First-principles data

| Crystal | Symmetry | Case | Method | Result |
|---|---|---|---|---|
| In5GaP5As | P3m1 | - | revM06 | average volume per atom 25.1 Å³/atom |
| Sc2Co5SnSi2 | P4/mbm | - | DFT (r2SCAN) | Sc-projected spin moment magnitude from a calculation with spin-orbit coupling 0.18 μB; net spin moment with SOC 2.23 μB per formula unit |
| Mg(ClO3)2·2H2O | P21/c | - | r²SCAN+rVV10 | average phonon frequency of the Mg atoms 315 cm⁻¹; average phonon frequency of the H atoms 1670 cm⁻¹; average phonon frequency of the Cl atoms 494 cm⁻¹; average phonon frequency of the O atoms 432 cm⁻¹ |
| zinc-blende InP | F-43m | S on P's site next to Sn on In's site | DFT (r2SCAN) | (2+/0) transition level above the valence band 0.85 eV |
| rhombohedral CaCu4As2 | R-3m, no. 166 | - | DFT (r2SCAN) | highest Γ-point phonon frequency without LO–TO splitting 210 cm⁻¹; lowest optic-mode frequency ω_opt,min 69 cm⁻¹; in-phase vibration frequency of Ca and its periodic replicas 165.1 cm⁻¹ |
| tetragonal Ni5ZnGa2 | I4/mmm, no. 139 | - | DFT (r2SCAN) | gallium 4p occupation number per atom 2.6; mean energy of the filled gallium 4p states measured from the Fermi level -4.64 eV |
| junction between ZnTe and Hg0.25Zn0.75S0.0625Se0.0625Te0.875, coherently strained to (001)-oriented ZnTe | - | - | HSE06 with spin–orbit coupling | ΔE_c (Hg0.25Zn0.75S0.0625Se0.0625Te0.875 relative to ZnTe) -0.673 eV; ΔE_v (ZnTe relative to Hg0.25Zn0.75S0.0625Se0.0625Te0.875) -0.116 eV; theoretical E_g(ZnTe) 1.989 eV; theoretical E_g(Hg0.25Zn0.75S0.0625Se0.0625Te0.875) 1.200 eV |
| (110)-oriented rock-salt ThAs surface | - | top layer a half-occupied layer of ThAs, then ThAs | r²SCAN+rVV10 | shift of the outer Th atoms toward the vacuum, relative to the slab midplane -0.31 Å; shift of the outer As atoms toward the vacuum, relative to the slab midplane 0.04 Å |